DFT results

P₂Se₃ (space group P2₁/c); r2SCAN+rVV10; elastic tensor component C11 25.4 GPa; elastic tensor component C12 2.1 GPa; elastic tensor component C13 24.7 GPa; elastic tensor component C22 27.7 GPa; elastic tensor component C23 9.3 GPa; elastic tensor component C33 94.5 GPa
Y₃AsSe₆ (space group Cmc2₁); r2SCAN+rVV10; valence-band separation Ev1 − Ev2 0.00 eV
CaLa2MgO (space group P4/mmm); r2SCAN+rVV10; atomic volume 25.8 Å³/atom
Ru-1212 (Sr₂EuCu₂RuO₈) (space group P4/mmm); DFT-r2SCAN; net magnetic moment μ 0.00 μB per atom
ThMn₂GaGe (thorium manganese gallium germanide) (space group I4mm); DFT-r2SCAN; atomic volume 19.0 Å³/atom
intermetallic W₄Ni₃ (space group P6/mmm); DFT-PBEsol; minimum optical phonon frequency ω_min at the Γ point (imaginary modes negative) 49.08 cm^-1
CuMgMo₂N₃ (copper magnesium molybdenum nitride) (space group Pm); DFT-r2SCAN; theoretical density 7.53 g/cm^3; formation energy ΔEcp relative to the most competing phases 52 meV atom⁻¹; cohesive energy 5.17 eV atom⁻¹; density of states at the Fermi level 0.16 per eV per atom
Nd(NO₃)(SO₄)·3H₂O (space group P2₁/m); r2SCAN+rVV10; valence-band separation Ev1 − Ev2 0.00 eV